At the r²SCAN shifted to the HSE06 gap level, K3CaCd2F9 (P-3m1) shows a threshold energy for direct absorption of 1 per micrometer of 6.96 eV, a calculated energy difference ΔE (absorption onset minus band gap) of 0.76 eV, a threshold energy for direct absorption of 10 per micrometer of 7.71 eV, a 589 nm absorption coefficient due to k-conserving transitions of 0.00 per μm and a η_max of an ideal 0.5 μm thick solar cell (direct transitions only) of 0.0 %.
At the r²SCAN+rVV10 shifted to the HSE06 gap level, C14H28N2O12Zn (P-1) shows a threshold energy for direct absorption of 1 per micrometer of 4.43 eV, a calculated energy difference ΔE (absorption onset minus band gap) of 0.23 eV, a threshold energy for direct absorption of 10 per micrometer of 5.03 eV, a 589 nm absorption coefficient due to k-conserving transitions of 0.00 per μm and a η_max of an ideal 0.5 μm thick solar cell (direct transitions only) of 0.0 %.
According to r²SCAN shifted to the HSE06 gap, KNpF8 (P4/nmm) has a threshold energy for direct absorption of 1 per micrometer of 3.47 eV, a calculated energy difference ΔE (absorption onset minus band gap) of 0.05 eV, a threshold energy for direct absorption of 10 per micrometer of 3.53 eV, a 589 nm absorption coefficient due to k-conserving transitions of 0.00 per μm and a η_max of an ideal 0.5 μm thick solar cell (direct transitions only) of 1.4 %.
According to r²SCAN shifted to the HSE06 gap, Na4PdGeO6 (C2) has a threshold energy for direct absorption of 1 per micrometer of 3.41 eV, a calculated energy difference ΔE (absorption onset minus band gap) of 0.09 eV, a threshold energy for direct absorption of 10 per micrometer of 3.58 eV, a 589 nm absorption coefficient due to k-conserving transitions of 0.00 per μm and a η_max of an ideal 0.5 μm thick solar cell (direct transitions only) of 1.6 %.
At the r²SCAN+rVV10 shifted to the HSE06 gap level, C32H28CaO14PbS4 (C2/m) shows a threshold energy for direct absorption of 1 per micrometer of 3.64 eV, a calculated energy difference ΔE (absorption onset minus band gap) of 0.07 eV, a threshold energy for direct absorption of 10 per micrometer of 4.54 eV, a 589 nm absorption coefficient due to k-conserving transitions of 0.00 per μm and a η_max of an ideal 0.5 μm thick solar cell (direct transitions only) of 0.5 %.